Simulation summary

Calculations on CrCsNpS₄ (P1̄) with r2SCAN+rVV10 yield a valence band effective density of states Nv at 300 K of 1.9e+20 cm⁻³, an energy separation to the next valence band of the same spin of 0.12 eV and an energy distance to the opposite-spin VBM of 1.43 eV.
Calculations on KAgNpBr6 (P-31c) with r2SCAN+rVV10 yield a valence band effective density of states Nv at 300 K of 4.4e+20 cm⁻³, an energy separation to the next valence band of the same spin of 0.00 eV and an energy distance to the opposite-spin VBM of 0.14 eV.